First-principles data

Crystal  Space group  Method  Result
Cu<sub>2</sub>ZrTe<sub>3</sub>  C2/m, #12  MACE-MPA-0 (machine-learned potential)  unit cell volume 618.9 Å³; number of atoms in the cell 24
ZrTaB<sub>2</sub>  P4/mmm, #123  MACE-MPA-0 (machine-learned potential)  unit-cell volume 53.61 Å³; number of atoms in the cell 4
LiCdAl<sub>3</sub>As<sub>4</sub>  P-43m, #215  r2SCAN meta-GGA  cell volume 200.1 Å³; number of atoms in the cell 9
Hf<sub>3</sub>Zr<sub>2</sub>N<sub>5</sub>  C2/m, #12  SevenNet-l3i5 (machine-learned potential)  volume of the conventional unit cell (20 atoms) 237.9 Å³
Y<sub>3</sub>LuN<sub>4</sub>  Pm-3m, #221  PET-MAD-S 1.6 (machine-learned potential)  conventional cell volume (8 atoms) 115.2 Å³
Ca2HgSn  Fm-3m  GGA-PBEsol  volume of the conventional unit cell (Z = 4) 429.7 Å³
Sr<sub>4</sub>MgS<sub>5</sub>  I4/mmm, #139  PET-OMat-S (machine-learned potential)  volume of the conventional unit cell (20 atoms) 523.5 Å³; volume per atom 26.17 Å³
Mg<sub>2</sub>ZnAl  P4mm, #99  r2SCAN meta-GGA  volume of the conventional unit cell (4 atoms) 73.47 Å³; volume per atom 18.37 Å³